First-principles data

hcp Ta (P63/mmc)
functional: EAM (force field)
remark: doubtful: it relaxed to a cell whose proportions differ from the given one's by over 8%
conventional cell volume: 35.48 Å³
number of atoms in the cell: 2

Ga3Al5N4P4 (P1)
functional: PET-MAD-S 1.6 (machine-learned potential)
unit cell volume (16 atoms): 240.3 Å³
volume per atom: 15.02 Å³

Mo2SrBaO8 (Pm)
functional: r²SCAN
volume of the unit cell: 196.3 Å³
number of atoms in the cell: 12

Al2FeO4 (Fd-3m)
functional: r²SCAN+D3
remark: D3 may have made this false
unit-cell volume (56 atoms): 533.7 Å³

IrNb3B4 (P-6m2)
functional: r²SCAN
cell volume (8 atoms): 88.64 Å³

Rh4TiZn3 (P4/mmm)
functional: GGA-PBEsol
unit-cell volume (8 atoms): 106.8 Å³

orthorhombic NaBF4
functional: PET-OMat (a learned potential that was trained on PBE), at its own relaxed structure and not DFT's
cell volume: 302.9 Å³
number of atoms in the cell: 24

rock-salt KF
functional: GGA-PBEsol
volume of the unit cell (Z = 4): 149.7 Å³

MgAs4 (P21/c)
functional: HSE
volume of the conventional unit cell: 232.7 Å³
number of atoms in the cell: 10

Ta2Cr3Si (P63/mmc)
functional: r²SCAN+rVV10
unit cell volume (Z = 2): 161.8 Å³

Hf4ZnMgO10 (Amm2)
functional: MACE-MPA-0 (machine-learned potential)
unit-cell volume (32 atoms): 437.2 Å³

In2S2Te (C2)
functional: rev-vdW-DF2
unit-cell volume (Z = 4): 526.6 Å³
volume per atom: 26.33 Å³

AuPtZr4 (P4/mmm)
functional: EAM (force field)
remark: doubtful: it relaxed to a cell whose proportions differ from the given one's by over 8%
cell volume V (Z = 1): 129.8 Å³

Ga3MgCa (I-4m2)
functional: r²SCAN
volume of the unit cell: 206.2 Å³
number of atoms in the cell: 10
volume per atom: 20.62 Å³

HfBaSe3 (C2221)
functional: r²SCAN+rVV10
cell volume V: 559.6 Å³
number of atoms in the cell: 20
volume per atom: 27.98 Å³

Sn2Te3 (P-1)
functional: r²SCAN+rVV10
cell volume: 338.1 Å³
number of formula units Z: 2

NaCl-type TbSe
functional: MACE-MPA-0 (machine-learned potential)
unit cell volume: 193.4 Å³
number of atoms in the cell: 8
volume per atom: 24.17 Å³

Al7Ru (P2/m)
functional: HSEsol+SOC
conventional cell volume: 120.9 Å³
number of atoms in the cell: 8

Cu2SrO3 (Pmmn)
functional: GGA-PBEsol
unit cell volume (12 atoms): 156.9 Å³

HfMg2SiAs4 (I-4)
functional: GGA-PBEsol
conventional cell volume: 405.8 Å³
number of formula units Z: 2

AuCsF4 (Immm)
functional: HSE
volume of the conventional unit cell: 491.8 Å³
number of formula units Z: 4

LiSbTeO6 (R3)
functional: r²SCAN
volume of the unit cell (hexagonal axes, 27 atoms): 296.5 Å³
volume per atom: 10.98 Å³

TcBi22PbAs8Se24 (P1)
functional: r²SCAN+rVV10
conventional cell volume (56 atoms): 1654 Å³

In3Sr (Pm-3m)
functional: GGA-PBEsol
unit cell volume (Z = 1): 107.8 Å³

TaCsBr6 (C2/m)
functional: r²SCAN
unit-cell volume: 625.1 Å³
number of formula units Z: 2

Pt2Zr2Ca (I4/mmm)
functional: r²SCAN
unit cell volume: 230.7 Å³
number of atoms in the cell: 10

MnCl2 (P-1)
functional: r²SCAN+U
unit cell volume: 412.9 Å³
number of atoms in the cell: 18

Ni3Nb (Pmmn)
functional: PET-OMat-S (machine-learned potential)
conventional cell volume (Z = 2): 98.88 Å³
volume per atom: 12.36 Å³

TbGdO2Se (P3m1)
functional: r²SCAN
unit cell volume (Z = 1): 88.85 Å³

ScBaO6I (P312)
functional: GGA-PBEsol
volume of the unit cell: 140.6 Å³
number of formula units Z: 1
volume per atom: 15.62 Å³

Mg3HgTe4 (P-43m)
functional: r²SCAN
unit cell volume (8 atoms): 273.5 Å³

CdSb-type ZnAs
functional: GGA-PBE
conventional cell volume: 321.2 Å³
number of formula units Z: 8